Calculated properties

| crystal | space group | case | theory | remark | result |
|---|---|---|---|---|---|
| Mg3FeSi2O8 | Pmc2_1 | - | r²SCAN+U and HSE06 | - | wavenumber of the most intense infrared band 860 cm-1; absolute infrared intensity of the most intense band 1479 km/mol; combined IR intensity of all vibrational modes 8628 km/mol; highest infrared-active longitudinal optical mode frequency 1068 cm-1 |
| rock-salt lead telluride | - | interstitial lead (Pb_i) | r²SCAN+rVV10 with HSE06 band edges | further charges may be stable | zero-phonon line (ZPL) for hole capture at q = 0 0.88 eV; lattice relaxation energy for hole capture by the 0 charge state 0.19 eV; ⟨ħω⟩ (h⁺ capture, initial q = 0) 9 meV; classical hole capture barrier (q = 0) 0.60 eV; emission peak energy for radiative hole capture in charge state 0 0.69 eV; emission linewidth at room temperature for hole capture by the 0 charge state 0.24 eV |
| CaZn2Sb2 | P-3m1 | antimony vacancy (V_Sb) | r²SCAN+rVV10 with HSE06 band edges | further charges may be stable | transition level (+1/−1) above E_v 0.05 eV; transition level (+1/−1) below E_c 0.45 eV; double acceptor level (−1/−2) above E_v 0.31 eV; double acceptor level (−1/−2) below E_c 0.20 eV; triple acceptor level (−2/−3) above E_v 0.46 eV; triple acceptor level (−2/−3) below E_c 0.04 eV |
| BaHI2 | C2/m | - | r²SCAN+rVV10 | - | minimum H–H interatomic distance 0.75 angstrom; first-neighbor distance r(Ba–H) 3.10 angstrom; first-neighbor distance r(H–I) 3.21 angstrom |
| CaAg6O8 | Fm-3m | - | r2SCAN | - | V_zz at the Ag nucleus 10.7 ×10²¹ V/m²; asymmetry parameter of the electric field gradient at Ag 0.12; V_zz at the Ca nucleus 0.00 ×10²¹ V/m²; V_zz at the O nucleus -14.6 ×10²¹ V/m²; asymmetry parameter of the electric field gradient at O 0.00; magnitude of the O quadrupole coupling constant 9.05 MHz |
| SrCaS2 | P4/mmm | - | r²SCAN+rVV10 | - | distance to the convex hull 32 meV atom⁻¹; cohesive energy E_c 5.03 eV/atom; mass per unit volume 3.17 g/cc |
| Cd3SeS2 | Cmc2_1 | - | r²SCAN+rVV10 | - | bulk elastic modulus 60 GPa |
| Ag2CdSe4 | I4_1/a | - | HSEsol | doubtful: the cell's symmetry or starting geometry may have kept it from a lower structure | cell volume per atom 22 Å3/atom |
| Ag2SiAs2 | I-42d | - | r2SCAN | has imaginary modes; without LO-TO splitting | ω_max(Γ) 411 cm-1 |
| AgCuIn2S4 | I-4 | (110) face, top layer CuInS2, then S, from the bulk band edges | r2SCAN | - | surface ionization energy 5.5 eV |
| Co0.77P0.23 glass | - | - | r2SCAN | a learned potential made the glass; this method failed its lab check | lattice thermal conductivity at room temperature 0.86 W/m-K |
| LaNiIrSnP | P4/nmm | - | r2SCAN | - | interband part of Im ε(ω) at a photon energy of 0.5 eV 23; interband part of Im ε(ω) at a photon energy of 0.75 eV 35; interband part of Im ε(ω) at a photon energy of 1 eV 35; interband part of Im ε(ω) at a photon energy of 1.25 eV 22; interband part of Im ε(ω) at a photon energy of 1.5 eV 23; interband part of Im ε(ω) at a photon energy of 2 eV 15 |
| Fe7Al2 | P-3m1 | - | OFR2 | doubtful: it includes the strain energy of another functional's geometry | ΔE_f -0.2 eV/atom |
| Ca2ZnSb | Amm2 | - | r²SCAN+rVV10 | - | ΔE_f -0.8 eV/atom |
| 1T-zirconium disulfide | - | - | r²SCAN + spin-orbit coupling | The undoped crystal's own electrons and holes change the coefficient by 10 μV/K or more up to 10¹⁸ per cm³ at 900 K, and the second set's often at heavier doping and lower temperature too. Those values hang on the gap, and on giving electrons and holes the same relaxation time. r2SCAN usually makes a gap too narrow. HSE06 gives these bands a gap of 1.66 eV | a-axis Seebeck coefficient α_a (undoped, T = 600 K) -697 μV K⁻¹; a-axis Seebeck coefficient α_a (undoped, T = 900 K) -432 μV K⁻¹; thermoelectric power of the undoped crystal parallel to the c axis at 600 K 870 μV K⁻¹; thermoelectric power of the undoped crystal parallel to the c axis at 900 K 636 μV K⁻¹ |
| WMnCoGa | I4/mmm | - | r2SCAN | - | bulk elastic modulus 244 GPa |